Computed values

- cubic Ru<sub>3</sub>Pt [#221], lattice fixed to that of PtCu<sub>3</sub>: TPSS density of states within about 0.2 eV of the Fermi level 0.852 states/eV per atom, mean Fermi velocity 7.002 10⁵ m/s
- tetragonal NiLiP [#129]: PBEsol density of states within about 0.2 eV of the Fermi level 0.674 states/eV per atom, Drude plasma energy (mean over directions) 5.276 eV, Drude plasma energy (in the basal plane) 5.720 eV, Drude plasma energy (along c) 4.249 eV, resistivity times mean free path, ρλ (mean over directions) 8.362 10⁻¹⁶ Ω m², resistivity times mean free path, ρλ (in the basal plane) 7.025 10⁻¹⁶ Ω m²
- orthorhombic AgPt<sub>2</sub>Ir [#47], lattice fixed to that of IrPt<sub>2</sub>Cu: PBEsol density of states within about 0.2 eV of the Fermi level 1.107 states/eV per atom, mean Fermi velocity 2.851 10⁵ m/s
- tetragonal GaAgPtPd [#139], +2% biaxial strain parallel to (001), zero out-of-plane strain: r2SCAN density of states within about 0.2 eV of the Fermi level 0.284 states/eV per atom, energy relative to the unstrained cell 12.36 meV/atom, mean in-plane stress, positive in tension 6.038 GPa
- tetragonal Al<sub>3</sub>Ni<sub>2</sub>Nb [#123]: GAM density of states within about 0.2 eV of the Fermi level 0.405 states/eV per atom, shear modulus (Hill average) 93.19 GPa, Young's modulus (Hill average) 233.1 GPa, elastic constant C11 264.2 GPa, elastic constant C12 84.60 GPa, elastic constant C13 123.0 GPa
- hexagonal Ti<sub>4</sub>GeC<sub>2</sub>P [#187]: PBEsol (remark: doubtful: the average over energy may be far from the value at the Fermi level itself, and can even change the other way) density of states within about 0.2 eV of the Fermi level 0.382 states/eV per atom
- tetragonal Y<sub>2</sub>SbTe [#123], lattice fixed to that of In<sub>2</sub>SbTe: PBEsol density of states within about 0.2 eV of the Fermi level 0.372 states/eV per atom, mean Fermi velocity 7.247 10⁵ m/s, Drude plasma energy (mean over directions) 4.431 eV, Drude plasma energy (in the basal plane) 4.389 eV, Drude plasma energy (along c) 4.515 eV, resistivity times mean free path, ρλ (mean over directions) 19.26 10⁻¹⁶ Ω m²
- cubic InMo<sub>3</sub> [#223]: r2SCAN density of states within about 0.2 eV of the Fermi level 0.509 states/eV per atom
- cubic Co<sub>4</sub>NbLa [#216]: r2SCAN+rVV10 density of states within about 0.2 eV of the Fermi level 1.270 states/eV per atom
- hexagonal Hg<sub>2</sub>U [#191]: r2SCAN density of states within about 0.2 eV of the Fermi level 0.646 states/eV per atom, mean Fermi velocity 3.480 10⁵ m/s, spin polarisation near the Fermi level 45.73 %, largest spin moment on one atom 3.046 μB
- CrV, film, in (010) orientation,, ~10 Å slab cut parallel to {110} of the cubic parent structure, with Fe occupying the outermost Cr sites: PBEsol density of states within about 0.2 eV of the Fermi level 0.922 states/eV per atom
- tetragonal PdPt<sub>6</sub>Ti [#123], (001) plane strained biaxially by -1%: r2SCAN density of states within about 0.2 eV of the Fermi level 0.848 states/eV per atom, energy relative to the unstrained cell 2.742 meV/atom, mean in-plane stress, positive in tension -3.069 GPa
- trigonal Mn<sub>6</sub>CN<sub>2</sub> [#162], under an applied pressure of 5 GPa: HSE06 density of states within about 0.2 eV of the Fermi level 0.391 states/eV per atom, spin polarisation near the Fermi level -19.11 %, largest spin moment on one atom 3.369 μB
- rhombohedral Al<sub>5</sub>CuNi<sub>2</sub> [#160], (11-20) surface plane, 4.2-Å-thick slab: PBEsol density of states within about 0.2 eV of the Fermi level 0.741 states/eV per atom
- CuSc2O [R3m], -3% biaxial strain in the (0001) plane: r2SCAN density of states within about 0.2 eV of the Fermi level 0.715 states/eV per atom, mean Fermi velocity 2.323 10⁵ m/s, energy relative to the unstrained cell 18.57 meV/atom, mean in-plane stress, positive in tension -7.069 GPa
- tetragonal VTi<sub>2</sub>B<sub>2</sub> [#127]: PBEsol density of states within about 0.2 eV of the Fermi level 0.915 states/eV per atom, shear modulus (Hill average) 157.4 GPa, Young's modulus (Hill average) 379.8 GPa, elastic constant C11 425.4 GPa, elastic constant C12 116.0 GPa, elastic constant C13 123.2 GPa
- VHf2WC4 [Pmmm]: PBEsol density of states within about 0.2 eV of the Fermi level 0.413 states/eV per atom, shear modulus (Hill average) 200.4 GPa, Young's modulus (Hill average) 488.3 GPa, Poisson's ratio (Hill average) 0.218, longitudinal speed of sound in a polycrystal 6.732 km/s, transverse speed of sound in a polycrystal 4.042 km/s
- monoclinic NiTiSi [#12]: LDA density of states within about 0.2 eV of the Fermi level 0.735 states/eV per atom
- WSi [P213]: LDA density of states within about 0.2 eV of the Fermi level 0.585 states/eV per atom
- cubic InCu<sub>4</sub>Co [#216], (001) plane strained biaxially by +0.8%: r2SCAN (remark: doubtful: the average over energy may be far from the value at the Fermi level itself, and can even change the other way) density of states within about 0.2 eV of the Fermi level 0.827 states/eV per atom
- hexagonal dihafnium sulfide (Hf<sub>2</sub>S) [#194]: HSE06 density of states within about 0.2 eV of the Fermi level 0.320 states/eV per atom
- rhombohedral Sn<sub>2</sub>Cd<sub>3</sub>Se<sub>4</sub>Te [#160], lattice fixed to that of Pb<sub>3</sub>Sn<sub>2</sub>Se<sub>4</sub>Te: PBEsol (remark: doubtful) density of states within about 0.2 eV of the Fermi level 0.133 states/eV per atom
- cubic SnCoIrMn [#216]: WC density of states within about 0.2 eV of the Fermi level 0.269 states/eV per atom, mean Fermi velocity 6.124 10⁵ m/s, spin polarisation near the Fermi level 90.47 %, largest spin moment on one atom 3.306 μB
- rhombohedral Nb<sub>5</sub>TiGe<sub>3</sub> [#146]: r2SCAN density of states within about 0.2 eV of the Fermi level 0.493 states/eV per atom
- β1-AlCu<sub>3</sub>: PBEsol density of states within about 0.2 eV of the Fermi level 0.266 states/eV per atom, mean Fermi velocity 11.80 10⁵ m/s
- trigonal barium silicide [#164], under an applied pressure of 0.5 GPa: PBEsol+SOC density of states within about 0.2 eV of the Fermi level 0.334 states/eV per atom, mean Fermi velocity 5.543 10⁵ m/s
- tetragonal SnCu<sub>2</sub>Au<sub>2</sub>Sb [#107]: PBEsol+D3(BJ) density of states within about 0.2 eV of the Fermi level 0.309 states/eV per atom
- rhombohedral V<sub>5</sub>TaC<sub>3</sub> [#146]: MS0 density of states within about 0.2 eV of the Fermi level 0.400 states/eV per atom
- cubic Pt<sub>3</sub>Yb [#221], (111) surface plane, 4.7-Å-thick slab: PBEsol (remark: doubtful) density of states within about 0.2 eV of the Fermi level 4.360 states/eV per atom
- Al4N2AsSb [Pmm2], +1% biaxial strain in the (100) plane: optB88-vdW density of states within about 0.2 eV of the Fermi level 0.213 states/eV per atom
- SnCdSeTe [P21/m], on the lattice of SnGeSeTe: rev-vdW-DF2 density of states within about 0.2 eV of the Fermi level 0.117 states/eV per atom
- Zr4PdAu [P4/mmm], (110) surface, 4.7 Å film: PBEsol density of states within about 0.2 eV of the Fermi level 1.365 states/eV per atom